[r2SCAN meta-GGA] Ti3Zn2Al4 (space group No. 12): volume-specific absorption cross-section σ_abs/V of a small sphere in H₂O (400–700 nm) = 13 μm²/μm³, volume-specific absorption cross-section σ_abs/V of a small sphere in H₂O (700–1350 nm) = 6.3 μm²/μm³
[r2SCAN meta-GGA] Mg2AuIn2 (space group I4/mmm): volume-specific absorption cross-section σ_abs/V of a small sphere in H₂O (400–700 nm) = 5.7 μm²/μm³, volume-specific absorption cross-section σ_abs/V of a small sphere in H₂O (700–1350 nm) = 1.4 μm²/μm³
[r2SCAN meta-GGA] Zr2B (space group C2/m): volume-specific absorption cross-section σ_abs/V of a small sphere in H₂O (400–700 nm) = 15 μm²/μm³, volume-specific absorption cross-section σ_abs/V of a small sphere in H₂O (700–1350 nm) = 3.7 μm²/μm³
[r2SCAN meta-GGA] Pd2Ag2AuIn2 (space group No. 12): volume-specific absorption cross-section σ_abs/V of a small sphere in H₂O (400–700 nm) = 23 μm²/μm³, volume-specific absorption cross-section σ_abs/V of a small sphere in H₂O (700–1350 nm) = 3.0 μm²/μm³
[r2SCAN meta-GGA] LiPt (space group No. 187): volume-specific absorption cross-section σ_abs/V of a small sphere in H₂O (400–700 nm) = 18 μm²/μm³, volume-specific absorption cross-section σ_abs/V of a small sphere in H₂O (700–1350 nm) = 4.3 μm²/μm³
[r2SCAN meta-GGA] Ba2Pd4AuGa3 (space group P-4m2): volume-specific absorption cross-section σ_abs/V of a small sphere in H₂O (400–700 nm) = 26 μm²/μm³, volume-specific absorption cross-section σ_abs/V of a small sphere in H₂O (700–1350 nm) = 6.1 μm²/μm³
[r2SCAN meta-GGA] Mg2Pd8Bi (space group No. 12): volume-specific absorption cross-section σ_abs/V of a small sphere in H₂O (400–700 nm) = 19 μm²/μm³, volume-specific absorption cross-section σ_abs/V of a small sphere in H₂O (700–1350 nm) = 4.8 μm²/μm³
[r2SCAN meta-GGA] Ba2Pd6GaAl (space group No. 166): volume-specific absorption cross-section σ_abs/V of a small sphere in H₂O (400–700 nm) = 22 μm²/μm³, volume-specific absorption cross-section σ_abs/V of a small sphere in H₂O (700–1350 nm) = 5.0 μm²/μm³
[r2SCAN meta-GGA] Hf2Zr7 (space group P-62m): volume-specific absorption cross-section σ_abs/V of a small sphere in H₂O (400–700 nm) = 12 μm²/μm³, volume-specific absorption cross-section σ_abs/V of a small sphere in H₂O (700–1350 nm) = 4.0 μm²/μm³
[r2SCAN meta-GGA] Ba2Pt3AuSi4 (space group No. 115): volume-specific absorption cross-section σ_abs/V of a small sphere in H₂O (400–700 nm) = 28 μm²/μm³, volume-specific absorption cross-section σ_abs/V of a small sphere in H₂O (700–1350 nm) = 5.8 μm²/μm³
[r2SCAN meta-GGA] Ca2Y2Au3 (space group No. 166): volume-specific absorption cross-section σ_abs/V of a small sphere in H₂O (400–700 nm) = 44 μm²/μm³, volume-specific absorption cross-section σ_abs/V of a small sphere in H₂O (700–1350 nm) = 4.9 μm²/μm³
[r2SCAN meta-GGA] SrLaPt4 (space group No. 216): volume-specific absorption cross-section σ_abs/V of a small sphere in H₂O (400–700 nm) = 16 μm²/μm³, volume-specific absorption cross-section σ_abs/V of a small sphere in H₂O (700–1350 nm) = 4.5 μm²/μm³
[r2SCAN meta-GGA] LaAgAl3 (space group No. 107): volume-specific absorption cross-section σ_abs/V of a small sphere in H₂O (400–700 nm) = 13 μm²/μm³, volume-specific absorption cross-section σ_abs/V of a small sphere in H₂O (700–1350 nm) = 4.5 μm²/μm³
[r2SCAN meta-GGA] Cu3Au2Ge (space group No. 65): volume-specific absorption cross-section σ_abs/V of a small sphere in H₂O (400–700 nm) = 19 μm²/μm³, volume-specific absorption cross-section σ_abs/V of a small sphere in H₂O (700–1350 nm) = 2.7 μm²/μm³
[r2SCAN meta-GGA] Zr6N (space group No. 162): volume-specific absorption cross-section σ_abs/V of a small sphere in H₂O (400–700 nm) = 15 μm²/μm³, volume-specific absorption cross-section σ_abs/V of a small sphere in H₂O (700–1350 nm) = 4.1 μm²/μm³
[r2SCAN meta-GGA] La3ScIr8 (space group R3m): volume-specific absorption cross-section σ_abs/V of a small sphere in H₂O (400–700 nm) = 12 μm²/μm³, volume-specific absorption cross-section σ_abs/V of a small sphere in H₂O (700–1350 nm) = 2.7 μm²/μm³
[r2SCAN meta-GGA] YSc2Au4Zn (space group R-3m): volume-specific absorption cross-section σ_abs/V of a small sphere in H₂O (400–700 nm) = 26 μm²/μm³, volume-specific absorption cross-section σ_abs/V of a small sphere in H₂O (700–1350 nm) = 4.0 μm²/μm³
[r2SCAN meta-GGA] manganese diboride (space group No. 71): volume-specific absorption cross-section σ_abs/V of a small sphere in H₂O (400–700 nm) = 8.7 μm²/μm³, volume-specific absorption cross-section σ_abs/V of a small sphere in H₂O (700–1350 nm) = 3.8 μm²/μm³
[r2SCAN meta-GGA] VRh6Al (space group No. 123): volume-specific absorption cross-section σ_abs/V of a small sphere in H₂O (400–700 nm) = 7.3 μm²/μm³, volume-specific absorption cross-section σ_abs/V of a small sphere in H₂O (700–1350 nm) = 2.0 μm²/μm³
[r2SCAN meta-GGA] YMg2Al9 (space group No. 166): volume-specific absorption cross-section σ_abs/V of a small sphere in H₂O (400–700 nm) = 7.1 μm²/μm³, volume-specific absorption cross-section σ_abs/V of a small sphere in H₂O (700–1350 nm) = 2.2 μm²/μm³
[r2SCAN meta-GGA] NiCu3Al6 (space group No. 156): volume-specific absorption cross-section σ_abs/V of a small sphere in H₂O (400–700 nm) = 9.6 μm²/μm³, volume-specific absorption cross-section σ_abs/V of a small sphere in H₂O (700–1350 nm) = 6.6 μm²/μm³
[r2SCAN meta-GGA] YMoGe3 (space group No. 194): volume-specific absorption cross-section σ_abs/V of a small sphere in H₂O (400–700 nm) = 7.7 μm²/μm³, volume-specific absorption cross-section σ_abs/V of a small sphere in H₂O (700–1350 nm) = 4.7 μm²/μm³
[r2SCAN meta-GGA] MgPdRh2O6 (space group No. 65): volume-specific absorption cross-section σ_abs/V of a small sphere in H₂O (400–700 nm) = 7.9 μm²/μm³, volume-specific absorption cross-section σ_abs/V of a small sphere in H₂O (700–1350 nm) = 8.3 μm²/μm³
[r2SCAN meta-GGA] Y3IrPd2Al3 (space group No. 189): volume-specific absorption cross-section σ_abs/V of a small sphere in H₂O (400–700 nm) = 21 μm²/μm³, volume-specific absorption cross-section σ_abs/V of a small sphere in H₂O (700–1350 nm) = 7.0 μm²/μm³